[r2SCAN+rVV10] Cs2(C6HO4Cl2)2(C6H2O4Cl2)·6H2O (P-1): formation energy from the elements = -0.79 eV/atom
[r2SCAN + spin-orbit coupling] alpha-ruthenium tetraphosphide, n-type carriers (remark: The undoped crystal's own electrons and holes change the coefficient by 10 μV/K or more up to 10¹⁹ per cm³ at 900 K, and the second set's often at heavier doping and lower temperature too. Those values hang on the gap, and on giving electrons and holes the same relaxation time. r2SCAN usually makes a gap too narrow. HSE06 gives these bands a gap of 1.49 eV): maximum power factor per unit relaxation time (PF/τ) at room temperature = 33 ×10¹⁰ W/(m K² s), maximum power factor per unit relaxation time (PF/τ) at 600 K = 71 ×10¹⁰ W/(m K² s), maximum power factor per unit relaxation time (PF/τ) at 900 K = 93 ×10¹⁰ W/(m K² s)